Computed values

Ba3P2F4 (C2221) by DFT (r2SCAN) → conventional cell volume 844.9 Å³, number of formula units Z 4
Be1 I4 Sr1 (No. 141) by r2SCAN+rVV10 → unit cell volume (24 atoms) 938.6 Å³
chalcopyrite CuAlSe2 by DFT (r2SCAN) → unit cell volume (Z = 4) 345.8 Å³
Hf2 N4 Ta3 (No. 164) by PET-OMat-S (machine-learned potential) → unit cell volume (9 atoms) 108.9 Å³
ordered Lu2Sn0.5Ge0.5Te (No. 82) by DFT (PBEsol) → conventional cell volume (16 atoms) 581.5 Å³
Tb4GeTe3 (Cmmm) by r2SCAN+rVV10 → cell volume V (Z = 2) 453.8 Å³
ordered Sn0.4Si0.1Ge0.5 (No. 8) by r2SCAN+rVV10 → unit cell volume (20 atoms) 534.8 Å³, volume per atom 26.74 Å³
Fe1 Ni4 (No. 71) by hybrid DFT (HSE06) → cell volume (10 atoms) 113.1 Å³
Cr1 Ir5 Ru2 (No. 65) by DFT (PBE) → unit-cell volume 224.3 Å³, number of formula units Z 2
Cu2 Ge1 Se1 Te2 (No. 8) by DFT (r2SCAN) → volume of the unit cell 300.3 Å³, number of atoms in the cell 12
Co3 Ni1 Pd1 Pt1 (No. 160) by r2SCAN+rVV10 → cell volume (hexagonal axes, Z = 3) 219.9 Å³
CaO2 (Immm) by PET-MAD-S 1.6 (machine-learned potential) → unit cell volume 76.44 Å³, number of formula units Z 2, volume per atom 12.74 Å³
C1 Hf2 Rh6 (No. 225) by PET-OMAD-S (machine-learned potential) → unit-cell volume (36 atoms) 498.5 Å³
Co3 O4 (No. 65) by r2SCAN+U+rVV10 → cell volume (14 atoms) 136.2 Å³
Ta6PdPt (Pm-3) by vdW-DF-cx → volume of the conventional unit cell 136.4 Å³, number of formula units Z 1
C4 Nb1 Ti1 W2 (No. 25) by WC → unit cell volume (8 atoms) 85.67 Å³
Hg1 O2 Sr1 (No. 166) by DFT (r2SCAN) → unit cell volume (hexagonal axes, Z = 3) 242.5 Å³
ordered In0.25Al0.75 (No. 12) by DFT (r2SCAN) → unit cell volume (8 atoms) 148.0 Å³, volume per atom 18.50 Å³
Bi2 Sn1 Te4 (No. 119) by AM05 → volume of the unit cell (14 atoms) 482.6 Å³
Cd3Pd(H2PO3)8·4H2O (No. 1) by r2SCAN+rVV10 → unit cell volume (Z = 1) 640.6 Å³
CdGePAs (I212121) by PBEsol+D3(BJ) → volume of the unit cell (Z = 4) 373.1 Å³
C2 Ge2 Hf3 Sn1 (No. 156) by DFT (PBE) → volume of the conventional unit cell 162.1 Å³, number of formula units Z 1, volume per atom 20.26 Å³
Ge3Sn3Se2Te4 (C2/m) by DFT (LDA) → volume of the conventional unit cell 633.3 Å³, number of formula units Z 2, volume per atom 26.39 Å³
Ag3 Cu1 I4 (No. 215) by MACE-MPA-0 (machine-learned potential) → volume of the unit cell (Z = 1) 274.2 Å³